Calculated properties

| compound | space group | theory | result |
|---|---|---|---|
| Cu2HgSiS4 | I-42m | HSE06 | unit-cell volume (Z = 2) 312.2 Å³; volume per atom 19.51 Å³ |
| CrZrO4 | C2/c | r2SCAN+U | volume of the unit cell (Z = 4) 246.0 Å³ |
| LiH2PO4 | Pna21 | r2SCAN+rVV10 | unit cell volume 313.3 Å³; number of formula units Z 4; volume per atom 9.790 Å³ |
| MoMnAs | P4/nmm | PET-OMat-S (machine-learned potential) | cell volume 94.82 Å³; number of formula units Z 2 |
| Zr3Mo | Cmmm | r2SCAN+D3(BJ)-ATM | volume of the unit cell 327.6 Å³; number of formula units Z 4 |
| Li2Pd4GeSi | P21/m | r2SCAN+rVV10 | unit cell volume 210.6 Å³; number of formula units Z 2; volume per atom 13.16 Å³ |
| PdGeS | Pca21 | r2SCAN | cell volume (12 atoms) 207.1 Å³; volume per atom 17.26 Å³ |
| NbV2Mn3Al6 | Imm2 | MACE-MPA-0 (machine-learned potential) | cell volume V (Z = 2) 318.2 Å³ |